Simulation summary

Q: What does DFT (r2SCAN) give for Na2RuSbO6 [R-3]?
A: The cell volume V (hexagonal axes, Z = 6) is 754.8 Å³.

Task: estimate the rev-vdW-DF2 result for TaWAl [P-6m2].
Answer: cell volume V (3 atoms) 50.24 Å³ and volume per atom 16.75 Å³

Task: estimate the MN15 result for tetragonal K2Mg2AsBi [P4mm, tetragonal].
Answer: cell volume V 183.4 Å³ and number of atoms in the cell 6

Q: What does PBEsol+U give for orthorhombic GeSiO4 [Cmmm, orthorhombic]?
A: The cell volume V is 105.1 Å³, the number of formula units Z is 2 and the volume per atom is 8.754 Å³.

Task: estimate the hybrid DFT (HSE06) result for orthorhombic TiNiCu4Al2 [Pmmm, orthorhombic].
Answer: cell volume V 103.5 Å³ and number of atoms in the cell 8

Q: What does r²SCAN+rVV10+SOC give for orthorhombic LiTlI2 [Cmcm, orthorhombic]?
A: The cell volume V (16 atoms) is 570.2 Å³.

Task: estimate the r²SCAN+rVV10 result for monoclinic CuTiSbS4 [C2/m, monoclinic].
Answer: cell volume V (Z = 4) 671.2 Å³

Task: estimate the DFT (r2SCAN) result for monoclinic Na2HoTmS4 [P2/m, monoclinic].
Answer: cell volume V 176.8 Å³ and number of atoms in the cell 8

Q: What does r²SCAN-L give for cubic MnIrCoGe [F-43m, cubic]?
A: The cell volume V is 210.4 Å³ and the number of atoms in the cell is 16.

Q: What does hybrid DFT (HSE06) give for orthorhombic Rb2GeClI2Br [Immm, orthorhombic]?
A: The cell volume V (14 atoms) is 543.8 Å³ and the volume per atom is 38.84 Å³.

Task: estimate the DFT-PBE result for orthorhombic K2PtSb2 [Cmcm, orthorhombic].
Answer: cell volume V (Z = 4) 675.0 Å³ and volume per atom 33.75 Å³

Q: What does DFT-PBEsol give for CsKAgInCl6 [F-43m]?
A: The cell volume V is 1098 Å³ and the number of atoms in the cell is 40.

Q: What does DFT (r2SCAN) give for cubic SiF4 (tetrafluorosilane) [I-43m, cubic]?
A: The cell volume V (10 atoms) is 154.7 Å³.

Task: estimate the DFT (LDA) result for SnGeSb4Te2S6 [Cm].
Answer: cell volume V 686.9 Å³ and number of atoms in the cell 28

Q: What does rev-vdW-DF2 give for monoclinic TiVPtS6 [Cm, monoclinic]?
A: The cell volume V is 331.3 Å³ and the number of atoms in the cell is 18.

Q: What does DFT (r2SCAN) give for monoclinic PbSi2Ge2 [Cm, monoclinic]?
A: The cell volume V is 492.5 Å³, the number of formula units Z is 4 and the volume per atom is 24.62 Å³.

Task: estimate the MACE-MPA-0 (machine-learned potential) result for tetragonal Ni3Cu3Sb2 [P-4m2, tetragonal].
Answer: cell volume V 109.8 Å³ and number of atoms in the cell 8

Task: estimate the MS0 result for Al2SeSTe [Cc].
Answer: cell volume V (Z = 4) 554.2 Å³

Task: estimate the r²SCAN+rVV10 result for monoclinic TaMoSe3Te [Cm, monoclinic].
Answer: cell volume V (24 atoms) 549.1 Å³

Task: estimate the DFT (r2SCAN) result for rhombohedral LiMgPO4 (lithium magnesium orthophosphate) [R3, rhombohedral].
Answer: cell volume V (hexagonal axes) 1478 Å³, number of atoms in the cell 126 and volume per atom 11.73 Å³

Q: What does BEEF-vdW give for szomolnokite (FeSO4·H2O) [C2/c]?
A: The cell volume V (36 atoms) is 390.6 Å³.

Q: What does r²SCAN+rVV10 give for trigonal TiBr2 (titanium(II) bromide) [P-3m1, trigonal]?
A: The cell volume V (3 atoms) is 77.88 Å³ and the volume per atom is 25.96 Å³.

Q: What does DFT-PBEsol give for orthorhombic CuRhSnSe4 [Imma, orthorhombic]?
A: The cell volume V is 596.5 Å³ and the number of formula units Z is 4.

Q: What does DFT-PBEsol give for cubic NbW [Pm-3m, cubic]?
A: The cell volume V is 32.92 Å³ and the number of formula units Z is 1.

Task: estimate the DFT-PBE result for trigonal ZnSnN2 (zinc tin nitride) [P3m1, trigonal].
Answer: cell volume V (Z = 1) 56.19 Å³

Task: estimate the DFT-PBE result for chalcopyrite AGS.
Answer: cell volume V 357.6 Å³ and number of formula units Z 4

Task: estimate the r²SCAN+rVV10 result for tetragonal KInSe2 [I-42d, tetragonal].
Answer: cell volume V (16 atoms) 504.3 Å³ and volume per atom 31.52 Å³

Q: What does DFT-PBEsol give for tetragonal CuHg2GaSe4 [I-42m, tetragonal]?
A: The cell volume V is 398.9 Å³ and the number of atoms in the cell is 16.

Q: What does DFT-PBEsol give for Mo2Re [Fmmm]?
A: The cell volume V (12 atoms) is 180.6 Å³.

Task: estimate the DFT-PBEsol result for tetragonal HfTi2VO8 [P-4m2, tetragonal].
Answer: cell volume V (Z = 1) 140.8 Å³ and volume per atom 11.73 Å³

Q: What does DFT (r2SCAN) give for Cs2TlF5 [C2/m]?
A: The cell volume V is 668.5 Å³ and the number of atoms in the cell is 32.

Task: estimate the EAM (force field) result for tetragonal Ti2MoPt [P4/mmm, tetragonal].
Answer: cell volume V 65.75 Å³ and number of formula units Z 1